First-principles data

Calculations on monoclinic Ca2MoO6W (space group P2_1/c) with r²SCAN+U yield a shear modulus of elasticity of 77.0 GPa, a tensile modulus of 201 GPa, a Poisson's ratio σ of 0.31, a volumetric mass density of 6.23 g/cm3, a bulk modulus of 175 GPa and a universal anisotropy index A^U of 0.43.
Calculations on tetragonal Mg2PoS (space group I-42d) with r²SCAN shifted to the HSE06 gap+SOC yield a n(0) of 2.33, an electronic part of the relative permittivity (ε_el) of 5.45, a n at 589 nm of 2.58, a long-wavelength refractive-index anisotropy of 0.004, a Δn(589 nm) of 0.051 and an absorption threshold for vertical transitions at α = 1 μm⁻¹ of 2.15 eV.
With r²SCAN+U, we obtain for Fe9O10 (space group P-1) a specific heat c_v at 298 K of 0.590 J/g·K.
Calculations on Re5Ga (space group Cmmm) with r²SCAN yield a B_0 of 320 GPa.